DFT results

r2SCAN+rVV10 run on Rb2PtBr4 in I4/mmm finished: mean Bader basin volume V_Bader of Rb = 28.0 Å3, mean Bader basin volume V_Bader of Pt = 27.9 Å3, mean Bader basin volume V_Bader of Br = 37.6 Å3